First-principles data

formula	space group	theory	unit cell volume [Å³]	number of formula units Z
monoclinic WBrCl2	C2/m	r2SCAN+U+rVV10	411.4	4